Computed values

Formula	Space group	Functional	Result
AsI5Sr4	C2/m	rev-vdW-DF2	unit cell volume (20 atoms) 832.7 Å³; volume per atom 41.64 Å³
As3Fe2Ti2Zr2	Ima2	r²SCAN	unit cell volume (36 atoms) 555.1 Å³
FePd	R-3m	EAM (force field)	unit cell volume (hexagonal axes) 79.69 Å³; number of atoms in the cell 6; volume per atom 13.28 Å³
Sn4Se3STe4	Cm	rVV10	unit cell volume 754.9 Å³; number of atoms in the cell 24
AlPt	R-3m	GGA-PBEsol	unit cell volume (hexagonal axes) 88.40 Å³; number of formula units Z 3
TiMnSi	Pnma	r²SCAN	unit cell volume 169.8 Å³; number of atoms in the cell 12
SrMg2	P63/mmc	DFT-LDA	unit cell volume (12 atoms) 348.7 Å³
Pb16Zr15WO48	P1	r²SCAN	unit cell volume (Z = 1) 1155 Å³
TbAlSi2	P-3m1	r²SCAN	unit cell volume (8 atoms) 157.4 Å³
BaH3N3Sr5	P31m	PET-OMAD-S (machine-learned potential)	unit cell volume 235.0 Å³; number of formula units Z 1
Nb5SSe	I4mm	r²SCAN	unit cell volume 257.9 Å³; number of formula units Z 2
ordered Cd0.5Zn0.5S0.25Te0.75	Pmm2	PET-OMAD-S (machine-learned potential)	unit cell volume 228.1 Å³; number of atoms in the cell 8
K2Mo3O10	C2/c	B3LYP	unit cell volume (60 atoms) 1072 Å³
Ag2GaSbSe4	Cmme	GGA-PBEsol	unit cell volume (32 atoms) 681.9 Å³
AgAl3IrMo3	P3m1	r²SCAN+rVV10	unit cell volume (Z = 1) 130.4 Å³
Pb3Se5TeZn3	P3m1	r²SCAN-L	unit cell volume 374.2 Å³; number of atoms in the cell 12